Simulation summary

Formula	Space group	Theory	Result
hexagonal copper aluminum disulfide (CuAlS2)	P63/mmc	r2SCAN+D4	unit cell volume 146.1 Å³; number of atoms in the cell 8; volume per atom 18.26 Å³
B2 AlRh	-	MACE-MPA-0 (machine-learned potential)	volume of the conventional unit cell 27.03 Å³; number of atoms in the cell 2
black P	Cmce	r2SCAN+D3(BJ)	unit cell volume 155.4 Å³; number of atoms in the cell 8
hexagonal WAl2C2 (tungsten aluminum carbide)	P-6m2	HSE06	volume of the unit cell 57.55 Å³; number of atoms in the cell 5; volume per atom 11.51 Å³
rhombohedral Hf3CN	R32	MACE-MPA-0 (machine-learned potential)	unit cell volume (hexagonal axes) 431.0 Å³; number of formula units Z 6
monoclinic PbGeCl4	C2/m	PBEsol	volume of the conventional unit cell (12 atoms) 300.8 Å³; volume per atom 25.07 Å³
rhombohedral PbHg6S7 (lead mercury sulfide)	R3m	LDA	cell volume V (hexagonal axes) 1065 Å³; number of atoms in the cell 42
tetragonal perovskite strontium stannate	-	PBEsol	unit cell volume (20 atoms) 265.3 Å³
Pb2SSe	P4/mmm	PBEsol	unit-cell volume 108.4 Å³; number of formula units Z 1; volume per atom 27.11 Å³
trigonal GeSSe	P3m1	LDA	volume of the unit cell (3 atoms) 59.96 Å³
cubic Y3Cu3Sb4 (yttrium copper antimonide)	I-43d	r2SCAN	volume of the conventional unit cell (40 atoms) 876.0 Å³; volume per atom 21.90 Å³
hexagonal strontium oxide (SrO)	P63/mmc	optB88-vdW	cell volume V (4 atoms) 68.33 Å³